Cs₂Rb₂OAt₂ (space group I4/mmm, No. 139) by SG4 => average electron effective mass 0.29 m_0
C₂P₂Te₃ (space group Pnma, No. 62) by HSE06 => average electron effective mass 0.33 m_0
KCuSe (space group Cmcm) by r²SCAN+rVV10 => average electron effective mass 0.37 m_0
BaMg₂MnSe₄ (space group Cmcm, No. 63) by r²SCAN+rVV10 => average electron effective mass 0.93 m_0
RbLiCdTe₂ (space group I4̄m2, No. 119) by PBEsol => average electron effective mass 0.15 m_0
Sr₄SeSBr₄ (space group C2/m, No. 12) by vdW-DF3-opt2 (remark: doubtful) => average electron effective mass 0.75 m_0
CsRbCa2P2 (space group P4mm) by r²SCAN+rVV10 => average electron effective mass 0.34 m_0
Ca₂BiI (space group P3m1, No. 156) by LDA => average electron effective mass 0.60 m_0
CdAl4As4Se (space group R3m) by r²SCAN => average electron effective mass 0.37 m_0
TlGaPaCl₆ (space group P3̄1c, No. 163) by r²SCAN+rVV10 => average electron effective mass 46.00 m_0
Cs₂BaSrSb₂ (space group Pmma, No. 51), 2 + 2 superlattice by PBEsol => average electron effective mass 0.24 m_0
C₁₈H₁₇BrN₂O₂ (space group P2₁, No. 4) by r²SCAN+rVV10 => average electron effective mass 8.40 m_0
In₃PO₄ (space group P6₃, No. 173) by r²SCAN => average electron effective mass 0.50 m_0
TlH₂PO₃Se (space group Cm, No. 8) by r²SCAN => average electron effective mass 0.57 m_0
BaNiTeO₆ (space group P312, No. 149) by r²SCAN+U => average electron effective mass 2.20 m_0
AlVF₅ (space group Immm, No. 71) by r²SCAN+U => average electron effective mass 8.20 m_0
TlGeVI6 (space group P312) by r²SCAN+U+rVV10 => average electron effective mass 4.30 m_0
Na₃NiCr₃S₈ (space group R3̄m, No. 166) by r²SCAN => average electron effective mass 0.70 m_0
Sn₂OFBr (space group Cmme, No. 67) by r²SCAN+D3(BJ)-ATM => average electron effective mass 0.33 m_0
C4H7BrINS2 (space group Cc), -3% uniaxial strain along [100] by rVV10 (remark: doubtful) => average electron effective mass 8.05 m_0
RbAlC₂O₆ (space group R3̄, No. 148) by HSE06 (remark: doubtful) => average electron effective mass 0.96 m_0
CrGeIrO6 (space group P42nm) by r²SCAN+U => average electron effective mass 0.92 m_0
Cs₂Hg₂Br₂I₃Cl (space group Pm, No. 6) by PBEsol+D3(BJ) => average electron effective mass 0.49 m_0
CuSe3I (space group R-3m) by r²SCAN+rVV10 => average electron effective mass 0.48 m_0